Task: estimate the DFT (r2SCAN) result for Y2GaAlN4 (P3m1).
Answer: volume of the unit cell (8 atoms) 116.3 Å³

Task: estimate the hybrid DFT (HSE06) result for orthorhombic MgCr₂O₅ (#63).
Answer: volume of the unit cell (32 atoms) 397.6 Å³

Q: What does PET-OMat-S (machine-learned potential) give for monoclinic MgHg₂Te₃ (#8)?
A: The volume of the unit cell is 432.6 Å³, the number of formula units Z is 2 and the volume per atom is 36.05 Å³.

Q: What does rVV10 give for monoclinic C₁₀H₁₀I₄N₂Zn (#14)?
A: The volume of the unit cell (Z = 4) is 1707 Å³.